{"formula": "GaAs0.125Sb0.875/GaSb on GaSb(110)", "xc": "HSE06 + spin-orbit coupling", "electron barrier from the first layer into the second [eV]": 0.227, "hole barrier from the first layer into the second [eV]": -0.024, "computed first layer's gap [eV]": 0.390, "computed second layer's gap [eV]": 0.593}
{"formula": "Zn4Fe4Rh3SiO16", "sg": "P-1", "xc": "HSE06", "volume [Å³/atom]": 10.6}
{"formula": "Ga5Rh3", "sg": "P-1, #2", "xc": "r2SCAN", "remark": "metallic, and in good metals electrons carry most of the heat", "bulk over shear modulus": 2.44, "longitudinal sound speed [km/s]": 5.09, "transverse sound speed [km/s]": 2.62, "mean sound speed [km/s]": 2.93, "Debye temperature [K]": 354, "minimum lattice thermal conductivity [W/(m K)]": 0.95}
{"formula": "Ba2YGaTe5", "sg": "Cmc21", "case": "Ba vacancy, site 4a at 0 0.13 0.36", "xc": "r2SCAN+rVV10 with HSE06 band edges", "remark": "further charges may be stable", "unpaired electrons (charge +2)": 0.00, "unpaired electrons (charge 0)": 0.00, "unpaired electrons (charge -1)": 1, "unpaired electrons (charge -2)": 0.00}
{"formula": "AgGaPH", "sg": "P3m1", "xc": "rMS-RPBEl", "volume [Å³/atom]": 16.7}
{"formula": "K2U2VSe6", "sg": "C2/m", "xc": "r2SCAN+rVV10", "field gradient Vzz (K) [×10²¹ V/m²]": -1.65, "field gradient's asymmetry (K)": 0.10, "quadrupole coupling size (K) [MHz]": 2.41, "highest NQR line (K) [MHz]": 1.21, "field gradient Vzz (V) [×10²¹ V/m²]": -2.02, "field gradient's asymmetry (V)": 0.08}
{"formula": "Ta6LaCs2O3Br15", "sg": "P-31c, #163", "xc": "r2SCAN+rVV10 shifted to the HSE06 gap", "refractive index at long wavelengths": 2.29, "electronic permittivity": 5.24, "refractive index at 589 nm": 2.49, "birefringence at long wavelengths": 0.011, "birefringence at 589 nm": 0.027, "onset of direct absorption at 1 per μm [eV]": 2.20}
{"formula": "Re4Ta2B3", "sg": "Ima2, #46", "xc": "Meep, on r2SCAN+rVV10", "wire-grid extinction ratio at 248 nm [dB]": 36.0, "wire-grid transmittance at 248 nm [%]": 45}
{"formula": "Ta7Mo", "sg": "R-3m", "xc": "r2SCAN", "reflectance (450 nm) [%]": 46, "reflectance (550 nm) [%]": 45, "reflectance (633 nm) [%]": 50, "reflectance (650 nm) [%]": 52}
{"formula": "HfScSi2", "sg": "Amm2, #38", "xc": "r2SCAN", "absorption of a small sphere in water (400 to 700 nm) [μm²/μm³]": 13, "absorption of a small sphere in water (700 to 1350 nm) [μm²/μm³]": 6.1}
{"formula": "adamite (Zn2AsO5H)", "xc": "r2SCAN + spin-orbit coupling", "valence spin splitting [meV]": 0.00, "valence spin splitting coefficient α [eV Å]": 0.00, "conduction spin splitting [meV]": 0.00, "conduction spin splitting coefficient α [eV Å]": 0.00}
{"formula": "CoSn2V3(PO4)6", "sg": "P1", "xc": "HSE06", "computed band gap [eV]": 2.03}
{"formula": "WCS", "sg": "P63mc, #186", "xc": "HSE06", "computed band gap [eV]": 0.81}
{"formula": "Cu2CaGeS4", "sg": "I-42m, #121", "xc": "r2SCAN", "remark": "signs depend on the cell's orientation", "ions' part of the Pockels coefficient (r41) [pm/V]": 1.77, "ions' part of the Pockels coefficient (r63) [pm/V]": -0.17}
{"formula": "Ni7Ta2", "sg": "C2/m, #12", "xc": "r2SCAN", "bulk modulus [GPa]": 250}
{"formula": "C10H18N2O8Zn", "sg": "P21/c, #14", "xc": "r2SCAN+rVV10", "elastic constant (C44) [GPa]": 9.3, "elastic constant (C55) [GPa]": 12.7, "elastic constant (C66) [GPa]": 8.9, "elastic constant (C15) [GPa]": -2.3, "elastic constant (C25) [GPa]": -2.5, "elastic constant (C35) [GPa]": -12.1}